Calculated properties

PdPt3Bi4 [P-3m1] / PBEsol / cell volume V (Z = 1): 179.9 Å³
LuInTe2 [P63/mmc] / r2SCAN+rVV10 / cell volume V: 257.5 Å³ / number of atoms in the cell: 8
Mg2LaYZn4In2 [C222] / rMS-RPBEl / volume of the unit cell (Z = 2): 437.3 Å³
Sr2Zn3Al [Cm] / r2SCAN+SOC / cell volume V: 288.8 Å³ / number of formula units Z: 2
CsPt2P2 [C2/m] / r2SCAN / unit-cell volume: 246.9 Å³ / number of formula units Z: 2
Sr3P4 [Fdd2] / PBE / unit cell volume (Z = 8): 1487 Å³ / volume per atom: 26.55 Å³
α-titanium [P63/mmc] / PET-OMat-S (machine-learned potential) / unit cell volume: 34.66 Å³ / number of atoms in the cell: 2
TmPtZn4 [P63/mmc] / r2SCAN / conventional cell volume (12 atoms): 197.5 Å³ / volume per atom: 16.46 Å³
CrTaO4 (chromium tantalate) [I41md] / PBE+U / unit cell volume: 268.8 Å³ / number of atoms in the cell: 24 / volume per atom: 11.20 Å³
KSbS2 [C2/c] / PBE / unit-cell volume (16 atoms): 499.5 Å³
Fr5ClF4 [C2/m] / r2SCAN+rVV10 / unit-cell volume (Z = 2): 620.0 Å³
Sr2W3O10 [C2/m] / r2SCAN+U / volume of the unit cell: 774.6 Å³ / number of atoms in the cell: 60
CoNiCuAl [F-43m] / MACE-MPA-0 (machine-learned potential) / cell volume V (16 atoms): 185.9 Å³
NaLiSbNbO6 [R3] / MACE-MPA-0 (machine-learned potential) / volume of the unit cell (hexagonal axes, Z = 3): 348.3 Å³
SnSi4Ge5 [R3m] / MACE-MPA-0 (machine-learned potential) / unit-cell volume (hexagonal axes, 30 atoms): 693.3 Å³ / volume per atom: 23.11 Å³
alpha-boron suboxide / r2SCAN+rVV10 / cell volume V (hexagonal axes, 42 atoms): 306.2 Å³
Zr2TiRh3 [P4/mmm] / PET-OMat-S (machine-learned potential) / cell volume V: 101.0 Å³ / number of atoms in the cell: 6 / volume per atom: 16.83 Å³
2H-WSSe / rev-vdW-DF2 / volume of the unit cell (Z = 2): 115.3 Å³
Tl3Tb2YTe6 [C2/m] / r2SCAN+rVV10 / conventional cell volume: 819.4 Å³ / number of atoms in the cell: 24
anatase-type zirconium oxide / PBE / volume of the unit cell: 175.1 Å³ / number of formula units Z: 4
La3NiO6 [Cmc21] / PBE+U / volume of the unit cell: 636.8 Å³ / number of formula units Z: 4 / volume per atom: 15.92 Å³
rock-salt yttrium monosulfide [Fm-3m] / r2SCAN / cell volume V: 168.7 Å³ / number of atoms in the cell: 8
BiMgAsTe4 [C2/m] / r2SCAN+rVV10 / cell volume (28 atoms): 884.2 Å³
YCuOS [P4/nmm] / PBEsol / unit-cell volume (8 atoms): 117.1 Å³